Calculated properties

Na2Mn2Fe(PO4)3 (C2) by r2SCAN+U → average volume per atom 11 Å³/atom
Cs<sub>2</sub>Ca<sub>3</sub>Br<sub>8</sub> (cesium calcium bromide) (C2/m, monoclinic) by r2SCAN+rVV10 shifted to the HSE06 gap → direct absorption onset at α = 1 μm⁻¹ 5.81 eV, calculated offset of the absorption onset above the band gap 0.13 eV, direct absorption onset at α = 10 μm⁻¹ 6.49 eV, absorption coefficient at 589 nm from direct transitions 0.00 per μm, limiting efficiency of a 0.5-micrometre-thick solar cell based on the direct absorption spectrum 0.0 %
P-62m Yb3Si5(10-10) on R-3m Ge4As2Te7(0001) by r2SCAN+rVV10 (remark: this method failed a lab check: work of separation) → ideal work of separation (W<sub>sep</sub>) 0.896 J/m^2
La3Zn2Si (Cmmm) by DFT (PBEsol) → average volume per atom 25 Å³/atom